First-principles data

We ran DFT (r2SCAN) on double perovskite Ca$_{2}$AlTaO$_{6}$ and found that its mean atomic volume is 11 Å^3/atom.

When Ti$_{2}$AgZn$_{3}$ in P4/mmm, #123 is calculated with DFT (r2SCAN), the ρλ product along the least favorable axis is 26.3 ×10⁻¹⁶ Ω m².

We ran DFT (r2SCAN) on a neutral C vacancy in Zr5C4 in R-3m (site 6c at 0 0 0.3, C-rich) and found that its ΔE$_{f}$ without atomic relaxation is 2.19 eV.

We ran r2SCAN+rVV10 with HSE06 band edges on Al on Sn's site in CdSnSbP in Cc and found that its (-/0) thermodynamic transition level above the valence band edge is 0.02 eV and its (-/0) thermodynamic transition level below the conduction band edge is 0.57 eV.

We ran DFT (r2SCAN) on LaY$_{3}$Al$_{4}$ in P4/mmm, #123 and found that its reflectivity for light of wavelength 450 nm is 62 %, its reflectivity for light of wavelength 550 nm is 63 %, its reflectivity for light of wavelength 633 nm is 63 % and its reflectivity for light of wavelength 650 nm is 62 %.

When MoSi2-type TaNi$_{2}$(001) on hexagonal Mg(10-10) is calculated with r2SCAN+rVV10, the ideal work of separation (W$_{sep}$) is 3.18 J m-2, the minimum distance across the interface d$_{min}$ is 2.61 Å and the contact potential difference Φ(TaNi$_{2}$) − Φ(Mg) is 1.64 eV.

We ran DFT (r2SCAN) on BaMnCm2S5 in I4/mcm and found that its energy above the ground-state hull is 26 meV per atom, its cohesive energy is 5.13 eV atom⁻¹, its density is 6.72 g cm⁻³, its net magnetisation is 0.00 μB per formula unit and its formation energy with SOC is -2.045 eV atom⁻¹.

When Ta$_{8}$Mn in I4/mmm, #139 is calculated with DFT (r2SCAN), the Im ε$_{inter}$ at ħω = 3 eV is 16 and the Im ε$_{inter}$ at ħω = 5 eV is 14.